Simulation summary

## PtAg3 in Pmmm
PET-MAD-S 1.6 (machine-learned potential) results
lowest optical phonon at the zone centre (negative if imaginary): 62.00 cm⁻¹